optPBE-vdW gives SnGe2Si5 (space group R3m) a unit cell volume (hexagonal axes) of 556.2 Å³, a number of atoms in the cell of 24 and a volume per atom of 23.17 Å³.